Computed values

MACE-MPA-0+D3(BJ) (machine-learned potential) predicts that ZrSiSe in P4/nmm has a volume of the conventional unit cell (Z = 2) of 106.9 Å³.
MACE-MPA-0 (machine-learned potential) predicts that Cu2CdSnSSe3 in Cm has a volume of the conventional unit cell of 390.5 Å³ and a number of formula units Z of 2.
DFT-PBEsol predicts that Li2Cu2In8AsP3S8 in Pm has a volume of the conventional unit cell of 551.1 Å³ and a number of atoms in the cell of 24.
DFT-PBE gives intermetallic Pd3Li in Pm-3m a volume of the conventional unit cell of 58.38 Å³, a number of atoms in the cell of 4 and a volume per atom of 14.59 Å³.
PBE+D3(BJ) predicts that Al2AsSb in R3m has a volume of the conventional unit cell (hexagonal axes) of 311.9 Å³ and a number of atoms in the cell of 12.
vdW-DF3-opt2 predicts that the niobium sulfide NbS in P4/nmm has a volume of the conventional unit cell (Z = 2) of 62.80 Å³.
DFT (r2SCAN) predicts that TaPtSi in Pnma has a volume of the conventional unit cell (Z = 4) of 181.3 Å³.
r2SCAN+D4 predicts that YCAt in C2/m has a volume of the conventional unit cell (12 atoms) of 312.8 Å³.